[HSEsol] GeSbTe in P3m1: net moment = 0.00 μB/formula unit
[PBEsol+U+SOC] GdRh3C in Pm-3m (remark: other calculations of this phase find no net moment): total spin moment = 6.97 μB per formula unit
[r2SCAN+rVV10] Th5Sn4 in P63/mcm: total magnetic moment = 0.00 μB per formula unit
[LDA] NiCo3Ag3Cu in P-4m2 (remark: another spin order may be lower): net moment = 5.30 μB/formula unit
[PBE+U] Sr2Cu2VF12 in P-1 (remark: other calculations of this phase find no net moment): total spin moment = 1.00 μB/formula unit
[PBE] DyPd2Sb in P63/mmc (remark: 4f moments left out): magnetic moment = 0.00 μB/formula unit
[r2SCAN] HfPt2Zn4 in I4/mmm: net moment = 0.00 μB/formula unit
[r2SCAN] MgW3CN4 in R3m: magnetic moment per formula unit = 0.00 μB
[LDA] Co3RhAg2Cu2 in P1 (remark: another spin order may be lower): magnetic moment = 5.26 μB/formula unit
[r2SCAN] AgZnAuSiTe4 in I-4: magnetic moment = 0.00 μB/formula unit
[PBEsol+SOC] Li9Mg2CoO3 in P-3m1 (remark: another spin order may be lower): net moment per formula unit = 0.99 μB
[r2SCAN+U] KV2Br6 in R3: net magnetic moment = 5.00 μB/formula unit
[r2SCAN] YOsIrB2 in Fdd2: magnetic moment per formula unit = 0.00 μB
[r2SCAN+rVV10] PbBi8Sc7Te24 in R3m: magnetic moment = 0.00 μB/formula unit
[r2SCAN+rVV10] Rb3MgNp3S8 in C2/m: total spin moment = 10.00 μB/formula unit
[LDA] V2WMoTe8 in P-6m2 (remark: another spin order may be lower): M_tot per f.u. = 1.49 μ_B
[r2SCAN] CuNbO3 in R-3: magnetic moment = 0.00 μB per formula unit
[r2SCAN] Heusler FeCo2Ga: magnetic moment per formula unit = 5.14 μB
[r2SCAN+U] perovskite YTiO3: net magnetic moment = 1.0 μB/formula unit
[WC] magnetite (Fe3O4) in Fd-3m: total magnetic moment = 3.98 μB per formula unit
[PBEsol] SrIn3Pb in I-4m2: total magnetic moment per formula unit = 0.00 μB
[r2SCAN+rVV10] NaTcCl6 in R-3: M_tot per f.u. = 2.0 μ_B
[r2SCANh] SrTi5O11 in P21/c: total spin moment = 0.00 μB/formula unit
[r2SCAN] La4MgAl2SiO12 in R-3: magnetic moment = 0.00 μB/formula unit